Q: What does r2SCAN give for GaAs?
A: The bulk modulus K is 72 GPa.
Experiment gives it a bulk modulus of 75.5 GPa.

Task: estimate the PET-OMAD-S (machine-learned potential) result for ZrSiO4 in I4_1/amd (under 10 GPa).
Answer: bulk modulus K 257 GPa
Experiment gives ZrSiO4 (zircon, I41/amd) at ambient pressure a bulk modulus of 227.9 GPa (single crystal, 298 K, adiabatic, nonmetamict).